Zr$_3$AlN (No. 63) | DFT (r2SCAN) | mean linear thermal expansion at 300 K: 6.7 ppm/K | mean linear thermal expansion from 300 to 1000 K: 7.4 ppm/K | fully quasi harmonic thermal expansion at 300 K: 6.9 ppm/K | mean Gruneisen parameter at 300 K: 1.37 | thermal pressure at 300 K: 2.9 MPa/K | zero point swelling: 0.43 % of volume